According to DFT (r2SCAN), Heusler Au2InLa in Fm-3m has a colour parameter L* of 83, a colour parameter a* of 3, a yellowness (b*) of 31 and a C* of 31.
According to DFT (r2SCAN), YGa6 on InGaP2(001) has an interface energy of -0.67 J/m^2.
According to r2SCAN+U, K2MnO4 in Pnma has a Mn–O nearest-neighbor distance of 1.63 angstrom and a K–O nearest-neighbor distance of 2.69 angstrom.
At the r2SCAN with HSE06 band edges level, an O-site vacancy in AlLu3O6 in Cmc2_1 (site 8b at 0.16 0.02 0.27) (remark: further charges may be stable) shows a ZPL (h⁺ capture at q = +1) of 3.30 eV, a relaxation energy E_rel (hole capture, initial charge +1) of 1.17 eV, a mean phonon energy ħω for hole capture at q = +1 of 46 meV, a lower-bound Huang-Rhys factor for capture of a hole by the defect with charge +1 of 25.5, a classical hole capture barrier (q = +1) of 0.98 eV and a luminescence band maximum for radiative capture of a hole by the defect with charge +1 of 2.14 eV.
At the r2SCAN with HSE06 band edges level, antisite In on the Sc sublattice in F4InSc in C2/c (in the growth that favours it most) (remark: further charges may be stable) shows a formation energy (charge 0, Fermi level at VBM) of -0.03 eV.
At the DFT (r2SCAN) level, CNTa2 in P-6m2 shows a DOS within ~0.4 eV of EF of 0.487 states/eV per atom.
At the r2SCAN + spin-orbit coupling level, RbAgBiF5 in C2/c shows a valence-band spin splitting Δv of 0.00 meV, a spin-splitting coefficient αVB of 0.00 eV Å, a conduction-band spin splitting of 0.00 meV and a spin-splitting strength α in the conduction band of 0.00 eV Å.
According to r2SCAN+rVV10, Br6Fr2Ta in Fm-3m has a Vzz at the Fr nucleus of -2.85 ×10²¹ V/m², an EFG asymmetry (Fr) of 0.00, a Vzz at the Ta nucleus of -26.8 ×10²¹ V/m², an EFG asymmetry (Ta) of 0.00, an unsigned quadrupole coupling constant (QCC) of Ta of 2055 MHz and a highest NQR transition frequency for Ta of 440 MHz.
At the PET-OMat-S (machine-learned potential) level, Cd4S7Zn3 in R3m shows a minimum optical phonon frequency ω_min at the Γ point (imaginary modes negative) of 26.73 cm⁻¹, an average κL at room temperature of 6.686 W/mK, a lattice thermal conductivity perpendicular to the c axis at room temperature of 6.741 W/mK, a lattice thermal conductivity κL along c at room temperature of 6.576 W/mK and a κl,avg (300 K, no isotope scattering) of 6.898 W/mK.
According to DFT (r2SCAN), MgFe6P4 in P-6m2 has a colour parameter L* of 75, a colour parameter a* of 0.00, a yellowness (b*) of 2 and a C* of 2.
According to DFT (r2SCAN), a dilute S solute in YMgCu4 in F-43m (remark: it replaces Mg; with a chemical potential of -0.33 eV for the replaced atom) has a heat of solution with respect to the pure elemental solute of -0.97 eV.
According to r2SCAN+rVV10, the Td-WTe2/single-layer GaSe junction has a work of separation without relaxation of 0.228 J/m^2, an interfacial spacing of 3.548 angstrom, a work function Φ of the contact of 4.430 eV and a shift of the vacuum level caused by the 2D overlayer of 0.012 eV.
At the DFT (r2SCAN) level, FNbO3Rb2 in I4mm shows an energy above the convex hull of 0.0 meV atom⁻¹, an atomisation energy per atom of 5.26 eV per atom and a crystallographic density Dx of 4.73 g cm⁻³.
At the DFT (r2SCAN) level, NPtTiV2 in P4/mmm shows a V–N nearest-neighbor distance of 1.97 angstrom, a Ti–N nearest-neighbor distance of 2.06 angstrom and a Ti–Pt nearest-neighbor distance of 2.78 angstrom.
At the DFT (PBEsol) level, InMgNSc2 in P4/mmm shows a lattice parameter a of 4.412 angstrom, a lattice parameter c of 4.335 angstrom, a crystallographic density Dx of 4.782 g cm⁻³ and an average nearest-neighbor distance ⟨dNN⟩ of 2.368 angstrom.
According to DFT (r2SCAN), K2MgO7V2 in P4_2/mnm has a valence-band hole effective mass within the ab plane of 8.2 m_0 and a hole effective mass along c of 3.9 m_0.